Simulation summary

## NaSr₃Sb₂H(100) slab [Immm], 9.4-Å-thick slab
HISS results
computed lowest direct bandgap: 0.535 eV

## H-phase Ti₂AlN(0001)/hexagonal SrTa₄O₁₁(112̄0)
r2SCAN+rVV10 results
shortest nearest-neighbor distance across the interface: 1.92 Å
interfacial dipole: 0.20 eV

## K₂GeP₂ [Ibam]
HSE06 hybrid DFT results
computed Eg: 1.91 eV

## Li3YU2Te6 [C2/m]
HSE06 hybrid DFT results
computed Eg: 0.95 eV